Computed values

With r²SCAN, we obtain for Th6TcIn2 (space group P-62m) a DOS at the Fermi level of 0.83 per eV per atom.